{"formula": "Cs3TlPb2(CO3)2AtF3", "sg": "P-6m2", "xc": "HSE06 with spin-orbit coupling", "E_g (HSE06+SOC) [eV]": 1.87, "HSE06 spin splitting at the valence band maximum [meV]": 972, "E_g^dir − E_g (HSE06+SOC) [eV]": 0.00, "valley splitting at the valence band maximum (HSE06) [meV]": 972}